DFT results

Task: estimate the MACE-MPA-0 (machine-learned potential) result for Pt₃Se₂S₆ in P1.
Answer: cell volume 206.9 Å³ and number of atoms in the cell 11

Task: estimate the PET-OMAD-S (machine-learned potential) result for GaAl₃SbAs₃ in R3m.
Answer: cell volume (hexagonal axes) 581.1 Å³ and number of formula units Z 3

Q: What does PET-OMAD-S (machine-learned potential) give for Pb₂SnCdTe₄ in R-3m?
A: The cell volume (hexagonal axes) is 745.7 Å³ and the number of formula units Z is 3.

Task: estimate the LDA result for TaPd7 in C2/m.
Answer: cell volume 228.6 Å³ and number of atoms in the cell 16

Task: estimate the PBEsol result for VTa₃C₃Si in R3m.
Answer: cell volume (hexagonal axes) 283.8 Å³ and number of atoms in the cell 24

Task: estimate the HSE06+D3 result for BiF₃ in R-3.
Answer: cell volume (hexagonal axes) 372.5 Å³ and number of formula units Z 6

Q: What does r2SCAN give for rock-salt GaN?
A: The cell volume (8 atoms) is 75.40 Å³.

Task: estimate the r2SCAN result for NaTl₂YF₆ in Fm-3m.
Answer: cell volume (Z = 4) 682.8 Å³

Q: What does SevenNet-0 (machine-learned potential) give for Cs2SrSn2Se4 in C2/m?
A: The cell volume (18 atoms) is 659.6 Å³.

Task: estimate the r2SCAN result for Mg₅CdS₆ in C2/m.
Answer: cell volume 434.9 Å³ and number of formula units Z 2

Q: What does r2SCAN give for ScCo₄Al in F-43m?
A: The cell volume (Z = 4) is 309.8 Å³.

Q: What does revPBE give for PtAg₃ in Cmmm?
A: The cell volume is 141.5 Å³ and the number of atoms in the cell is 8.

Q: What does r²SCAN+rVV10 give for MoPtSe2Te2 in P-3m1?
A: The cell volume (Z = 1) is 143.6 Å³.

Task: estimate the r²SCAN+SOC result for Ca₄Sn₂SeS₇ in Pm.
Answer: cell volume 325.9 Å³ and number of formula units Z 1

Q: What does GFN1-xTB (tight binding) give for 2H-Ge?
A: The cell volume is 97.35 Å³ and the number of atoms in the cell is 4.

Task: estimate the PBE result for MgCoO₂ in Ama2.
Answer: cell volume (Z = 8) 402.7 Å³

Task: estimate the PET-MAD-S 1.6 (machine-learned potential) result for Cd₂SePo in I-42d.
Answer: cell volume 531.3 Å³ and number of formula units Z 4

Q: What does PET-OMAD-S (machine-learned potential) give for Y₃Mg₂In in P4/mmm?
A: The cell volume (Z = 1) is 156.9 Å³.

Task: estimate the r2SCAN result for PdIn₂S₄ in I4/m.
Answer: cell volume (Z = 2) 330.4 Å³

Task: estimate the optB88-vdW result for cyanospinel K₂Zn(CN)₄.
Answer: cell volume (88 atoms) 1932 Å³

Q: What does revPBE give for alpha-SnSe?
A: The cell volume (Z = 4) is 240.6 Å³.

Q: What does PBEsol give for Lu₈O₈H₇F in R3m?
A: The cell volume (hexagonal axes, Z = 3) is 836.2 Å³ and the volume per atom is 11.61 Å³.

Q: What does r2SCAN give for CaMo6S8 in P-1?
A: The cell volume (Z = 1) is 281.8 Å³.

Q: What does optB88-vdW give for PbMg3SeTe3 in Pmm2?
A: The cell volume is 287.2 Å³, the number of formula units Z is 1 and the volume per atom is 35.90 Å³.

Task: estimate the r2SCAN result for HfZrNbN₃ in P6₃mc.
Answer: cell volume (Z = 2) 136.9 Å³ and volume per atom 11.41 Å³

Task: estimate the r2SCAN result for RbNaMoO₄ in I-4.
Answer: cell volume (14 atoms) 280.3 Å³ and volume per atom 20.02 Å³

Q: What does PET-OMat (a learned potential that was trained on PBE), at its own relaxed structure and not DFT's give for cubic CaTiO₃ in Pm-3m?
A: The cell volume (5 atoms) is 58.80 Å³.

Task: estimate the LDA result for In₂GaP₂Sb in Imm2.
Answer: cell volume 308.1 Å³ and number of atoms in the cell 12

Task: estimate the r²SCAN+D3(BJ) result for 2H-NbS₂.
Answer: cell volume (Z = 2) 117.5 Å³

Task: estimate the rev-vdW-DF2 result for AlGePo in R-3m.
Answer: cell volume (hexagonal axes, Z = 6) 542.7 Å³

Q: What does PET-MAD-S 1.6 (machine-learned potential) give for Tl2HfBr2I4 in C2/m?
A: The cell volume (Z = 2) is 683.2 Å³.

Task: estimate the PET-OMat-S+D3(BJ) (machine-learned potential) result for W₄S₃Se₅ in Cm.
Answer: cell volume 457.9 Å³, number of formula units Z 2 and volume per atom 19.08 Å³